With r2SCAN, we obtain for Lu₃CdN (Pm3̄m) an ε2^inter(0.5 eV) of 24, an ε2^inter(0.75 eV) of 17, an ε2^inter(1 eV) of 14, an ε2^inter(1.25 eV) of 12, an ε2^inter(1.5 eV) of 13 and an ε2^inter(2 eV) of 14.

With r²SCAN with the coupling to phonons, we obtain for ZrAs2 (Pnma) a Sommerfeld constant γ from r2SCAN of 0.94 mJ/(mol K²).

With r2SCAN, we obtain for CaCo2As2 (P4/nmm) a magnetic moment per atom of 0.00 μ_B/atom.

With SevenNet-l3i5 (machine-learned potential), we obtain for CuAl₃As₂Te₂ (P4̄m2) an elastic stiffness coefficient c44 of 33.90 GPa, an isotropic Poisson ratio (VRH) of 0.306, a polycrystalline longitudinal elastic wave velocity vl of 4.601 km/s, a shear sound speed (polycrystalline) of 2.431 km/s and an elastic-constant Debye temperature TD of 274.0 K.